tetragonal Hf2ZrTi2Os5Ir5Al5 (P4mm) by r²SCAN → magnetic moment per formula unit 0.00 μB
Ac2ScN3 (C2/c) by r²SCAN → magnetic moment per formula unit 0.00 μB
tetragonal TaNb5Fe2 (I4/mmm) by MS-PBEl (remark: another spin order may be lower) → magnetic moment per formula unit 1.43 μB
tetragonal LaCuNb2O7Cl (P4/mmm) by r²SCAN → magnetic moment per formula unit 0.00 μB
CrNb4V2SiO20 (P2) by r²SCAN → magnetic moment per formula unit 0.00 μB
orthorhombic RuBi2 (Pnnm) by r²SCAN → magnetic moment per formula unit 0.00 μB
monoclinic Ho2Ta2C3 (C2/m) by r²SCAN (remark: 4f moments left out) → magnetic moment per formula unit 0.00 μB
orthorhombic BaCuGa (Pnma) by r²SCAN → magnetic moment per formula unit 0.00 μB
cubic Dy2Ge2O7 (Fd-3m) by r²SCAN (remark: 4f moments left out) → magnetic moment per formula unit 0.00 μB
trigonal Bi4SiTe7 (P-3m1) by r²SCAN+rVV10 → magnetic moment per formula unit 0.00 μB
Co2Ni9ZnO16 (P-4m2) by r²SCAN → magnetic moment per formula unit 0.03 μB
Ta2NbC2 (R-3m) by PBEsol → magnetic moment per formula unit 0.00 μB
tetragonal CaAu2O4 (I4_1/a) by r²SCAN+rVV10 → magnetic moment per formula unit 0.00 μB
cubic Hf3Bi (Pm-3n) by r²SCAN+rVV10 → magnetic moment per formula unit 0.00 μB
monoclinic Cu2CdGeSe3S (Cm) by r²SCAN → magnetic moment per formula unit 0.00 μB
θ-Ni2Si by r²SCAN → magnetic moment per formula unit 0.00 μB
Li2Pt2H5 (Imma) by r²SCAN → magnetic moment per formula unit 0.00 μB
cubic Ir5Si11 (Im-3m) by r²SCAN → magnetic moment per formula unit 0.00 μB
tetragonal La2Co4Ge3As (P4mm) by r²SCAN → magnetic moment per formula unit 3.55 μB
orthorhombic W2NiB2 (Immm) by PBE → magnetic moment per formula unit 0.00 μB
TiPtAl2 (Fm-3m) by LDA (remark: another spin order may be lower) → magnetic moment per formula unit 1.91 μB
rhombohedral NbVC2 (R-3m) by r²SCAN → magnetic moment per formula unit 0.00 μB
tetragonal ZrTiGe (I4/mmm) by r²SCAN → magnetic moment per formula unit 0.00 μB
tetragonal Ta2NbB2 (P4/mbm) by PBE → magnetic moment per formula unit 0.00 μB
AuH4CoO4 (P-1) by rVV10 (remark: another spin order may be lower) → magnetic moment per formula unit 1.81 μB
tetragonal BaMnSi (P4/nmm) by vdW-DF-cx (remark: other calculations of this phase find no net moment) → magnetic moment per formula unit 2.93 μB
orthorhombic CrIrP (Pnma) by r²SCAN → magnetic moment per formula unit 0.00 μB
monoclinic Mo3Te5 (C2/m) by r²SCAN+rVV10 → magnetic moment per formula unit 0.00 μB
orthorhombic NaLi2PH2 (Pmc2_1) by r²SCAN+rVV10 → magnetic moment per formula unit 0.00 μB
tetragonal HgWO4 (I4_1/a) by HSE06 → magnetic moment per formula unit 0.00 μB
yavapaiite-type BaMoP2O8 by LDA (remark: other calculations of this phase find no net moment) → magnetic moment per formula unit 2.00 μB
trigonal Y2CI2 (P-3m1) by r²SCAN+D4 → magnetic moment per formula unit 0.00 μB